Q: What does r2SCAN give for the (010) face of CuCd₂InSe₄ (Cm) (6.3 Å film)?
A: The surface electron affinity is 4.19 eV.

Q: What does r²SCAN+rVV10 give for amorphous 61ZrO₂-39SrO (mol%) (remark: a learned potential made the glass)?
A: The harmonic heat capacity (500 K) is 0.514 J/(g K) and the harmonic heat capacity (600 K) is 0.528 J/(g K).

Task: estimate the r²SCAN+U+rVV10 result for Tl2MnGeBr6 (R-3).
Answer: quadrupole coupling size (Br) 159 MHz and highest NQR line (Br) 79.9 MHz

Q: What does r²SCAN+rVV10 give for P4/mmm FeNi(001) on P4/mmm TiAlN2(001) [rock salt (100)]?
A: The work of separation is 3.11 J/m², the shortest distance across is 2.01 Å and the contact potential is 2.81 eV.

Task: estimate the r²SCAN with HSE06 band edges result for Mg on La's site in LaMg2NbN4 (Pmn21) (remark: further charges may be stable).
Answer: transition level above valence band (0/-1) 0.35 eV and transition level below conduction band (0/-1) 3.15 eV

Task: estimate the revTPSS result for a sheet of Ge2Bi2Te5.
Answer: hole mass (harmonic mean over directions) 0.558 m_e

Task: estimate the r2SCAN result for amorphous B1O0.33N0.78 on Ge (remark: a learned potential made the glass; this method failed its lab check).
Answer: insulator density 1.763 g/cm³ and insulator's optical permittivity 2.884

Q: What does r2SCAN give for Ge₃Mo₄N₃ (P6₃/mcm)?
A: The volume is 13.3 Å³/atom.

Q: What does r²SCAN + SOC give for electrons in K2AgVS4 (Fddd) (remark: The undoped crystal's own electrons and holes change the coefficient by 10 μV/K or more up to 10¹⁸ per cm³ at 900 K, and the second set's often at heavier doping and lower temperature too. Those values hang on the gap, and on giving electrons and holes the same relaxation time. r2SCAN usually makes a gap too narrow; The electrons are so heavy that they may hop rather than move in bands, which the calculation assumes)?
A: The Seebeck coefficient at 900 K (doping 1e+18 per cm³) is -791 μV/K, the Seebeck coefficient at 900 K (doping 1e+19 per cm³) is -638 μV/K, the Seebeck coefficient at 900 K (doping 1e+20 per cm³) is -441 μV/K and the Seebeck coefficient at 900 K (doping 1e+21 per cm³) is -245 μV/K.

Task: estimate the MACE-MPA-0 (machine-learned potential) result for Ti3CoPt2Si3 (P3m1).
Answer: lowest optical phonon at the zone centre (negative if imaginary) 41.75 cm⁻¹

Q: What does r²SCAN+rVV10 give for a GaN(101̄0) (P6₃mc)/AgTaF₆(001) (P4₂/mcm) junction?
A: The work of separation is 0.867 J/m², the shortest distance across is 2.13 Å and the interface dipole is 0.570 eV.

Task: estimate the r2SCAN result for ScCoAl (P6̄2m).
Answer: largest spin moment within a sphere 1.01 μB, mean spin splitting in the top 1 eV of filled states 0.011 eV, mean spin splitting in the bottom 1 eV of empty states 0.007 eV and largest spin polarisation of a current 0.0 %

Q: What does r2SCAN give for Hf₂(AsO₄)₂(SO₄) (Cc)?
A: The theoretical least direct gap with spin-orbit coupling is 5.63 eV.

Task: estimate the HSE06 + SOC result for holes in BaSb2Xe5F22 (Fmmm) (remark: The holes are so heavy that they may hop rather than move in bands, which the calculation assumes).
Answer: Seebeck coefficient at 600 K (doping 1e+18 per cm³) 702 μV/K, Seebeck coefficient at 600 K (doping 1e+19 per cm³) 504 μV/K, Seebeck coefficient at 600 K (doping 1e+20 per cm³) 304 μV/K and Seebeck coefficient at 600 K (doping 1e+21 per cm³) 85 μV/K

Task: estimate the PBE0 result for the V_Hf-V_O complex in ferroelectric orthorhombic HfO₂ (remark: v_Hf–v_O(-4) may not be converged; v_Hf–v_O(-6) may not be converged).
Answer: transition level above valence band (-4/-6) 6.17 eV

Q: What does r²SCAN+rVV10 give for a MoTe₂(0001) (P6₃/mmc)/SnSe(100) (Pnma) junction?
A: The work of separation is 0.395 J/m², the shortest distance across is 3.65 Å and the interface dipole is 0.00466 eV.

Q: What does r²SCAN+rVV10 give for CuInGeSe₄ (I4̄)?
A: The bulk modulus is 40 GPa.

Task: estimate the r²SCAN+rVV10 with HSE06 band edges result for the LaCuO₃(011̄2) (R3̄c)/SrWO₄(001) (I4₁/a) interface (remark: this method failed a lab check: a barrier's change between two metals on one substrate).
Answer: electron barrier 2.08 eV and hole barrier 3.87 eV

Task: estimate the r²SCAN+rVV10 result for a Rb₂Te(111) (Fm3̄m)/SrGd₂O₄(100) (Pnma) junction.
Answer: work of separation 0.452 J/m², shortest distance across 2.65 Å and interface dipole -0.0853 eV

Q: What does HSE06 give for Ca2ZrO4 (Pbam)?
A: The theoretical band gap is 5.47 eV.

Task: estimate the r²SCAN+rVV10 result for RbK2InSb2 (Ibam).
Answer: nearest neighbours (In–Sb) 2.91 Å, nearest neighbours (K–Sb) 3.48 Å and nearest neighbours (Rb–Sb) 3.66 Å

Task: estimate the HSE06 result for a Li_Cd center in ordered CdTe₀.₅Se₀.₂₅S₀.₂₅ (I4̄2m).
Answer: transition level above valence band (0/-1) 0.07 eV and transition level below conduction band (0/-1) 1.31 eV

Q: What does HSE06+D3 give for BiInO₄ (P2₁/c)?
A: The theoretical band gap is 1.36 eV.

Q: What does HSE12 give for Zr₂Fe₂Al (Immm) (-3% uniaxial strain along [100])?
A: The lowest optical phonon at the zone centre (negative if imaginary) is 126.6 cm⁻¹.

Task: estimate the SevenNet-0+D3(BJ) (machine-learned potential) result for ZnIn₂ZrN₄ (I4̄) (on the lattice of ZnSc2ZrN4).
Answer: lowest optical phonon at the zone centre (negative if imaginary) 114.0 cm⁻¹

Q: What does r²SCAN+rVV10 give for a MoS₂(0001) (P6₃/mmc)/SrSb₂O₆(112̄0) (P3̄1m) junction?
A: The work of separation is 0.34 J/m², the shortest distance across is 2.97 Å and the interface dipole is -0.24 eV.

Q: What does r2SCAN give for Ca₂Mg₂CuP₃ (P6₃/mmc) (at 600 K)?
A: The cubic forces at classical thermal displacements percent of harmonic is 26, the four phonon percent of heat carrying phonons scattering is 11 and the tunnelling percent of conductivity is 10.

Task: estimate the r2SCAN result for NbCoRhPd (Pmmm).
Answer: net moment 0.00 μB/atom

Q: What does G0W0@r²SCAN, plus r²SCAN's shift by spin-orbit coupling give for potassium red bronze (KMo₃O₉) (on the r2SCAN structure)?
A: The theoretical band gap is 1.38 eV.

Q: What does r²SCAN+rVV10 give for PbBi₂Po₂S₂ (R3̄m)?
A: The vibrational free energy (50 K) is 16 meV/atom, the vibrational free energy (100 K) is 7 meV/atom, the vibrational free energy (200 K) is -26 meV/atom, the vibrational free energy (298 K) is -71 meV/atom, the vibrational free energy (600 K) is -252 meV/atom and the vibrational free energy (1000 K) is -553 meV/atom.

Task: estimate the PET-OMat-S (machine-learned potential) result for KRbZrClI₃Br₂ (P1).
Answer: energy of formation -1.62 eV/atom

Q: What does r2SCAN give for gamma TiAl?
A: The lattice constant a is 2.816 Å, the lattice constant c is 4.049 Å, the density is 3.872 g/cm³ and the mean distance to the nearest neighbour is 2.816 Å.
Experimentally, TiAl (tetragonal P4/mmm) has a = 2.831, c = 4.067 Å (phase in multiphase Ta-doped Ti-Al alloy, XRD Rietveld refinement). Experimentally, TiAl (γ, P4/mmm) has a density of 3.7 g/cm³.